Computed values

Hg8S3SeTe4 (P3m1) by PET-OMat-S (machine-learned potential) -> bulk modulus 39 GPa
VAu intermetallic (No. 51) by DFT-HSE06 -> bulk modulus 186 GPa
Y4Ni4In (C2/m) by DFT-r2SCAN -> mean Bader basin volume (Y) 16.9 Å³, mean Bader basin volume (Ni) 21.9 Å³, mean Bader basin volume (In) 25.9 Å³
La₄NiPd₃ intermetallic (No. 25) by DFT-r2SCAN -> elastic constant (C44) 28.5 GPa, elastic constant (C55) 15.2 GPa, elastic constant (C66) 19.8 GPa
Ti2PdIn (P4/mmm) by DFT-r2SCAN -> mean Bader basin volume (Ti) 12.2 Å³, mean Bader basin volume (Pd) 21.1 Å³, mean Bader basin volume (In) 23.9 Å³
Pb₄As₂S₆ICl (No. 31) by r²SCAN+rVV10 -> energy above hull 1 meV/atom, cohesive energy 3.44 eV/atom, density 6.08 g/cm³, formation energy with spin-orbit coupling -0.532 eV/atom; vs experiment: Pb4As2S6ICl (mutnovskite, Pnma): density = 6.177 g/cm³ (calculated from X-ray cell)
Fr₂MnI₂Cl₄ (No. 139), (001) plane strained biaxially by +0.5% by DFT-PBEsol -> largest spin moment on one atom 2.911 μB, energy relative to the unstrained cell 0.124 meV/atom, mean in-plane stress, positive in tension 0.138 GPa
bixbyite In2O3 (Ia-3), Ge on In's site next to Mo on In's site by DFT-HSE06 (remark: shallow levels aren't counted) -> highest stable charge 4 e, lowest stable charge 3 e
Fe₂RuNi₂Cu intermetallic (No. 5), spin-parallel state by DFT (LDA) -> volume 11 Å³/atom
strontium calcium tin oxide SrCa₂SnO (No. 123) by DFT-r2SCAN -> states at the Fermi level 0.005 per eV per atom
bismuth aluminum oxide BiAlO₃ (No. 160), positive charge carriers (holes) by HSE06 + SOC -> highest power factor over relaxation time (300 K) 29 ×10¹⁰ W/(m K² s), highest power factor over relaxation time (600 K) 84 ×10¹⁰ W/(m K² s), highest power factor over relaxation time (900 K) 120 ×10¹⁰ W/(m K² s)
yttrium cobalt rhodium oxide Y₂CoRhO₆ (No. 14) by r²SCAN+U -> distance to the next valence band 0.00 eV
strontium vanadium nitride Sr₅VN₅ (No. 57) by DFT-r2SCAN -> elastic constant (C44) 41.3 GPa, elastic constant (C55) 43.8 GPa, elastic constant (C66) 39.1 GPa
Sn₃GeS₄ (No. 6), temperature: 300 K by r²SCAN+rVV10 -> lattice thermal conductivity within one 100 nm grain (a) 1.2 W/(m K), lattice thermal conductivity within one 100 nm grain (b) 3.2 W/(m K), lattice thermal conductivity within one 100 nm grain (c) 0.75 W/(m K)
calcium orthogermanate (Ca₂GeO₄) (No. 62) by DFT-r2SCAN -> lattice thermal conductivity along a at 300 K by the Boltzmann equation in r2SCAN 5.14 W/(m K), lattice thermal conductivity along b at 300 K by the Boltzmann equation in r2SCAN 7.97 W/(m K), lattice thermal conductivity along c at 300 K by the Boltzmann equation in r2SCAN 8.07 W/(m K), free path beyond which half of the heat is carried at 300 K by the Boltzmann equation in r2SCAN 48.4 nm, mean lattice thermal conductivity with one isotope of each element at 300 K by the Boltzmann equation in r2SCAN 7.18 W/(m K), share of the heat-carrying phonons' scattering that is by four-phonon collisions at 300 K by the Boltzmann equation in r2SCAN 3.2 %; vs experiment: Ca2GeO4 (cunyite, Pnma): thermal conductivity = 0.03 W/(cm K) (298 K, Cr4+-doped laser crystal)
AgNi6S8 (R-3) by DFT-r2SCAN -> bulk modulus 59 GPa
barium lanthanum chromium oxide BaLaCrO₄ (No. 107) by r²SCAN+U and HSE06 -> static dielectric constant 24
SrScPd₂Al₄ intermetallic (No. 38) by DFT-r2SCAN -> unscreened plasma energy of free electrons 3.74 eV, least unscreened plasma energy over polarisations 3.35 eV, lowest plasmon 13.85 eV, plasmonic quality −ε1/ε2 at 633 nm 0.07, sunlight absorbed by an opaque piece 41 %, daylight through a 10 nm film 25 %
CaAu₅Zn intermetallic (No. 119) by DFT-r2SCAN -> nearest neighbours (Au–Zn) 2.64 Å, nearest neighbours (Au–Au) 2.80 Å, nearest neighbours (Ca–Au) 3.03 Å
CaLaNi₁₇ intermetallic (No. 160) by r²SCAN + SOC -> spin magnetisation 0.47 T
calcium nickel vanadium oxide Ca₃Ni₂V₃O₁₂ (No. 122) by r²SCAN+U -> mean electron effective mass 14.00 m_e
Ni4P2O9 (Pnma) by r²SCAN+rVV10 -> theoretical band gap 1.4 eV
scandium chloride ScCl₅ (No. 10) by r²SCAN+rVV10 -> energy above hull 65 meV/atom, cohesive energy 3.47 eV/atom, density 2.24 g/cm³
BaZn₂Si₂O₇ (No. 63), (110) surface, top layer 2 O, then Si, from the bulk band edges by DFT-HSE06 -> surface electron affinity 2.7 eV